Calculated properties

Formula & Symmetry & Method & ε_2^inter(3 eV) & ε_2^inter(5 eV) \\
\hline
Ga4IrY & Pmma & r²SCAN & 18 & 11 \\